Formula; Theory; Remark; Barrier height Φ_Bn [eV]; Barrier height Φ_Bp [eV]
P63/mmc Ti2AlN(0001) on F-43m InP(110); r2SCAN+rVV10 with HSE06 band edges; this method failed a lab check: a barrier's change between two metals on one substrate; 0.02; 1.36